Simulation summary

monoclinic Ca₃Ga₄Si₂ (C2/m) | DFT (r2SCAN) | distance to the convex hull 108 meV per atom | cohesive energy per atom 3.45 eV/atom | DOS at EF 0.34 per eV per atom | unrenormalized Sommerfeld coefficient γ0 7.20 mJ/(mol K²) | mass per unit volume 3.92 g cm⁻³
orthorhombic V₃Ir₃Pt₂ (Immm) | DFT (r2SCAN) | distance to the convex hull 95 meV per atom | cohesive energy per atom 6.36 eV/atom | DOS at EF 0.66 per eV per atom | unrenormalized Sommerfeld coefficient γ0 12.40 mJ/(mol K²) | mass per unit volume 16.64 g cm⁻³ | energy of formation including the spin-orbit interaction -0.515 eV/atom
hexagonal Cr₄GeSiC₂ (P6̄m2) | DFT (r2SCAN) | distance to the convex hull 45 meV per atom | cohesive energy per atom 4.77 eV/atom | DOS at EF 0.62 per eV per atom | unrenormalized Sommerfeld coefficient γ0 11.76 mJ/(mol K²) | mass per unit volume 6.11 g cm⁻³
CaMnPdGe2 (I-4m2) | DFT (r2SCAN) | distance to the convex hull 0.0 meV per atom | cohesive energy per atom 4.07 eV/atom | DOS at EF 0.30 per eV per atom | unrenormalized Sommerfeld coefficient γ0 3.50 mJ/(mol K²) | mass per unit volume 6.20 g cm⁻³
tetragonal La₁₂ZnAl₃ (P4/mmm) | DFT (r2SCAN) | distance to the convex hull 53 meV per atom | cohesive energy per atom 3.90 eV/atom | DOS at EF 1.24 per eV per atom | unrenormalized Sommerfeld coefficient γ0 46.6 mJ/(mol K²) | mass per unit volume 6.10 g cm⁻³
monoclinic Sr₈Ag₂Al (Cm) | DFT (r2SCAN) | distance to the convex hull 95 meV per atom | cohesive energy per atom 2.21 eV/atom | DOS at EF 0.71 per eV per atom | unrenormalized Sommerfeld coefficient γ0 18.4 mJ/(mol K²) | mass per unit volume 3.41 g cm⁻³
Hf4C2TeS (P-6m2) | DFT (r2SCAN) | distance to the convex hull 26 meV per atom | cohesive energy per atom 6.94 eV/atom | DOS at EF 0.17 per eV per atom | unrenormalized Sommerfeld coefficient γ0 3.12 mJ/(mol K²) | mass per unit volume 11.51 g cm⁻³ | energy of formation including the spin-orbit interaction -1.197 eV/atom
CaAuSi (Imm2) | DFT (r2SCAN) | distance to the convex hull 0.0 meV per atom | cohesive energy per atom 4.14 eV/atom | DOS at EF 0.29 per eV per atom | unrenormalized Sommerfeld coefficient γ0 2.04 mJ/(mol K²) | mass per unit volume 7.33 g cm⁻³ | energy of formation including the spin-orbit interaction -0.766 eV/atom
hexagonal Cr₄InGeC₂ (P6̄m2) | DFT (r2SCAN) | distance to the convex hull 2 meV per atom | cohesive energy per atom 4.46 eV/atom | DOS at EF 0.46 per eV per atom | unrenormalized Sommerfeld coefficient γ0 8.72 mJ/(mol K²) | mass per unit volume 6.82 g cm⁻³
ZrGa2Al (P4/mmm) | DFT (r2SCAN) | distance to the convex hull 75 meV per atom | cohesive energy per atom 4.22 eV/atom | DOS at EF 0.40 per eV per atom | unrenormalized Sommerfeld coefficient γ0 3.80 mJ/(mol K²) | mass per unit volume 6.29 g cm⁻³
orthorhombic ZrV₃B₄ (Pmm2) | DFT (r2SCAN) | distance to the convex hull 111 meV per atom | cohesive energy per atom 6.34 eV/atom | DOS at EF 0.31 per eV per atom | unrenormalized Sommerfeld coefficient γ0 5.84 mJ/(mol K²) | mass per unit volume 5.88 g cm⁻³
rhombohedral MgIn₄SnSe₈ (R3m) | r2SCAN+rVV10 | distance to the convex hull 66 meV per atom | cohesive energy per atom 3.38 eV/atom | DOS at EF 0.27 per eV per atom | unrenormalized Sommerfeld coefficient γ0 9.0 mJ/(mol K²) | mass per unit volume 5.44 g cm⁻³ | energy of formation including the spin-orbit interaction -0.699 eV/atom